{"compound": "Ca-Mg-Rh compound CaMg4Rh", "space_group": "Pmma, orthorhombic", "method": "r²SCAN", "ρλ along the worst axis [×10⁻¹⁶ Ω m²]": 21.4}
{"compound": "LaSbO3", "space_group": "R3m, rhombohedral", "method": "r²SCAN", "lowest zone-center optical phonon frequency (negative if imaginary) [cm⁻¹]": 122.0, "mean phonon thermal conductivity κph at a temperature of 300 K [W/m-K]": 2.745, "κL perpendicular to c at 300 K [W/m-K]": 3.091, "phonon thermal conductivity along the c-axis at 300 K [W/m-K]": 2.052, "mean phonon thermal conductivity κph at 300 K, excluding phonon-isotope scattering [W/m-K]": 2.748}
{"compound": "LaPd6Sb3", "space_group": "P1", "method": "r²SCAN", "calculated E_gap [eV]": 0.00}
{"compound": "ScHfTaO6", "space_group": "P42nm", "system": "(100) surface, 7.2 Å film", "method": "GGA-PBEsol", "E_vac − E_VBM [eV]": 7.64}
{"compound": "Ni4GeSi3", "space_group": "Pmn21, orthorhombic", "method": "SevenNet-l3i5 (machine-learned potential)", "lowest zone-center optical phonon frequency (negative if imaginary) [cm⁻¹]": 102.6}
{"compound": "orthorhombic bismuth metasilicate", "space_group": "Cmc21, orthorhombic", "method": "r²SCAN", "gravimetric heat capacity (T = 300 K) [J/g·K]": 0.288}
{"compound": "bismuth indium selenide BiInSe3", "space_group": "R3m, rhombohedral", "method": "r2SCAN and r2SCAN+rVV10", "largest electro-optic tensor element rij [pm/V]": 6.11, "max. electro-optic FOM (n³r) [pm/V]": 186, "largest electro-optic n³r normalised to the permittivity along the field [pm/V]": 14.6}
{"compound": "SnGeO4", "space_group": "Cmmm", "system": "Al on Ge's site", "method": "r2SCAN with HSE06 band edges", "remark": "further charges may be stable", "zero-phonon energy for electron capture at a centre of charge 0 [eV]": 2.06, "structural relaxation energy after a defect of charge 0 captures an electron [eV]": 1.15, "average phonon energy ⟨ħω⟩ for electron trapping at a defect of charge 0 [meV]": 57, "lower bound on the electron–phonon coupling strength (Huang–Rhys S) for electron capture at defect charge 0": 20.1, "classical barrier for nonradiative electron capture in the 0 charge state [eV]": 0.18, "luminescence peak if a centre of charge 0 captures an electron radiatively [eV]": 0.91}
{"compound": "beta-magnesium molybdate", "system": "interstitial magnesium (Mg_i)", "method": "r2SCAN with HSE06 band edges", "remark": "further charges may be stable", "(+2/+1) CTL above the VBM [eV]": 3.25, "(+2/+1) CTL below the CBM [eV]": 1.94}
{"compound": "strontium dysprosium plutonium oxide Sr2DyPuO6", "space_group": "P21/c, monoclinic", "method": "r2SCAN+U", "zz component of the Sr electric-field-gradient tensor in its principal axis system [×10²¹ V/m²]": -5.30, "EFG asymmetry parameter η at the Sr site": 0.22, "Sr quadrupolar coupling constant CQ (absolute value) [MHz]": 39.1, "max. NQR freq. (Sr) [MHz]": 6.48}
{"compound": "lanthanum nickel carbide", "space_group": "Amm2, orthorhombic", "method": "r²SCAN", "median phonon energy weighted by contribution to the resistivity at 77 K [meV]": 13}
{"compound": "Fm-3m RbH(100) on P21/m ZrSe3(001)", "method": "r2SCAN+rVV10 with HSE06 band edges", "valence band offset of RbH with respect to ZrSe3 [eV]": 0.128, "conduction band offset of RbH with respect to ZrSe3 [eV]": 3.08}